Calculated properties

Calculations on K6OTe2 (P-3m1) with r²SCAN+rVV10 yield a hole mass (in the ab plane) of 6.8 m_e and a hole mass (along c) of 5.7 m_e.
Calculations on CsSrLaBr6 (P-31c) with r²SCAN+rVV10 yield a hole mass (in the ab plane) of 10 m_e and a hole mass (along c) of 3.2 m_e.
With r²SCAN+rVV10, we obtain for LiClF (P-1) a hole mass (at 9° from a) of 4.5 m_e and a hole mass (at 9° from b) of 31 m_e.
Calculations on K2MoO3S (C2/m) with DFT (r2SCAN) yield a hole mass (along b) of 1.7 m_e and a hole mass (at 22° from [101]) of 7.3 m_e.
Calculations on K2Ba(CO3)2 (R-3m) with DFT (r2SCAN) yield a hole mass (in the ab plane) of 2.2 m_e and a hole mass (along c) of 28 m_e.
Calculations on Sr3Lu4O9 (R32) with DFT (r2SCAN) yield a hole mass (in the ab plane) of 6.0 m_e and a hole mass (along c) of 1.2 m_e.
Calculations on Li4MnWO6 (C2) with r²SCAN+U yield a hole mass (at 5° from [101]) of 7.4 m_e, a hole mass (along b) of 7.7 m_e and a hole mass (at 6° from [10−1]) of 28 m_e.
Calculations on C8H8O14P2Sn4 (P21/c) with r²SCAN+rVV10 yield a hole mass (at 4° from the normal to the ab plane) of 1.2 m_e, a hole mass (at 4° from a) of 6.6 m_e and a hole mass (along b) of 8.5 m_e.
Calculations on BaHf(AsO4)2 (C2/m) with DFT (r2SCAN) yield a hole mass (along b) of 2.1 m_e, a hole mass (at 30° from c) of 3.1 m_e and a hole mass (at 30° from the normal to the bc plane) of 30 m_e.
With DFT (r2SCAN), we obtain for Li6CuB4O10 (P-1) a hole mass (at 15° from c) of 5.2 m_e and a hole mass (at 22° from [1−10]) of 13 m_e.
Calculations on AmCm3V4O16 (C222) with DFT (r2SCAN) yield a hole mass (along a) of 14 m_e and a hole mass (along b) of 44 m_e.
With r²SCAN+rVV10, we obtain for Sr5Sn2As6 (Pbam) a hole mass (along c) of 0.18 m_e, a hole mass (along b) of 1.7 m_e and a hole mass (along a) of 4.5 m_e.
Calculations on FrLiPo (P4/nmm) with r²SCAN+rVV10 yield a hole mass (in the ab plane) of 0.72 m_e and a hole mass (along c) of 3.3 m_e.
Calculations on K2ZrI4Cl2 (C2/m) with r²SCAN+rVV10 yield a hole mass (along b) of 0.57 m_e, a hole mass (along c) of 0.81 m_e and a hole mass (normal to the bc plane) of 7.2 m_e.
With DFT (r2SCAN), we obtain for Gd3YV4O16 (C222) a hole mass (along b) of 4.0 m_e, a hole mass (along c) of 4.5 m_e and a hole mass (along a) of 7.8 m_e.
With DFT (r2SCAN), we obtain for PbRu2O6 (P-31m) a hole mass (in the ab plane) of 0.79 m_e and a hole mass (along c) of 0.63 m_e.
Calculations on Si (C2/m) with DFT (r2SCAN) yield a hole mass (at 19° from c) of 0.20 m_e, a hole mass (at 19° from the normal to the bc plane) of 0.28 m_e and a hole mass (along b) of 0.57 m_e. In experiments on Si (Fd-3m), the hole mass is 0.49 m_e (300 K).
Calculations on In2F3 (C2/m) with DFT (r2SCAN) yield a hole mass (at 12° from c) of 0.39 m_e, a hole mass (along b) of 1.5 m_e and a hole mass (at 12° from the normal to the bc plane) of 4.5 m_e.
With r²SCAN+rVV10, we obtain for Sn(SCN)2 (P-1) a hole mass (at 2° from b) of 0.44 m_e, a hole mass (at 26° from [101]) of 3.3 m_e and a hole mass (at 18° from [10−1]) of 4.7 m_e.
Calculations on Cs2AuNbS4 (Fddd) with r²SCAN+rVV10 yield a hole mass (along a) of 1.1 m_e, a hole mass (along c) of 1.2 m_e and a hole mass (along b) of 3.8 m_e.
With DFT (r2SCAN), we obtain for Eu3WO6(BO3) (P63) a hole mass (in the ab plane) of 20 m_e and a hole mass (along c) of 9.6 m_e.
Calculations on C26H39Cl2N2O4Y (C2) with r²SCAN+rVV10 yield a hole mass (along b) of 34 m_e.
Calculations on batisite (Na2BaTi2Si4O14) (Ima2) with DFT (r2SCAN) yield a hole mass (along c) of 1.5 m_e, a hole mass (along a) of 1.9 m_e and a hole mass (along b) of 9.6 m_e.
Calculations on BaLuCuSe3 (Cmcm) with r²SCAN+rVV10 yield a hole mass (along a) of 0.36 m_e, a hole mass (along c) of 1.1 m_e and a hole mass (along b) of 1.4 m_e.